First-principles data

| Crystal | Space group | Case | experimental value | Functional | Remark | Result |
|---|---|---|---|---|---|---|
| AlB2-type TiB$_{2}$ | P6/mmm | [1-100] axis strained uniaxially by -1.2% | - | r2SCAN | without LO-TO splitting | maximum zone-center phonon frequency (no LO-TO splitting) 930 cm^-1 |
| CoFe2F6 | C2/m | - | - | r2SCAN+U | - | net magnetization 0.56 μB per atom |
| URhC2 | Pmmn | - | - | r2SCAN | - | average volume per atom 12.7 Å³/atom |
| MgBeB$_{2}$O$_{5}$ | P2$_{1}$/c | - | - | a learned potential, on a structure that the potential relaxed and DFT didn't | - | equilibrium volume V$_{0}$ from ML force field relaxation only (no DFT relaxation) 9.11 Å³/atom; E$_{f}$ (MLIP energy and geometry, not DFT-relaxed) -2.918 eV atom⁻¹; energy relative to competing phases from a machine-learning potential, on a geometry optimized with the potential but not with DFT 38 meV per atom |
| Ru2Pt | P-3m1 | - | - | PW91 | - | average volume per atom 14.5 Å³/atom |
| Mg(ClO4)2 | P21/c | - | density = 2.6 g/cm³ (anhydrous) | r2SCAN | - | calculated density 2.62 g/cc; decomposition energy ΔE$_{d}$ (compound minus competing phases) 83 meV per atom; E$_{coh}$ per atom 2.99 eV atom⁻¹ |
| I$_{6}$BrCl | P1 | - | - | r2SCAN+D4 | - | formation energy -0.05 eV atom⁻¹ |
| YPtAs | P6$_{3}$/mmc | spin polarization neglected | - | r2SCAN | - | calculated density 9.84 g/cc; E$_{coh}$ per atom 5.60 eV atom⁻¹; DOS at E$_{F}$ 0.23 per eV per atom |
| Sc$_{4}$InAlN$_{6}$ | C2/m | - | - | PBE | doubtful | static dielectric constant 50.9 |
| HgMgBi | P4/nmm | - | - | MS2 | - | formation energy -0.15 eV atom⁻¹ |
| alpha-CsReO$_{4}$ | I4$_{1}$/amd | - | CsReO4 (orthorhombic H0_4, Pnma): density = 4.99 g/cm³ | r2SCAN+rVV10 | - | calculated density 5.16 g/cc; decomposition energy ΔE$_{d}$ (compound minus competing phases) 16 meV per atom; E$_{coh}$ per atom 5.41 eV atom⁻¹ |
| Li$_{2}$CN$_{2}$ | I4/mmm | [001] axis strained uniaxially by -1% | - | r2SCAN | - | electron band mass 0.74 m_e |